When Ag₂GeHgS₄ (space group No. 121) is calculated with r2SCAN, the isochoric specific heat at 298 K is 0.299 J/(g K).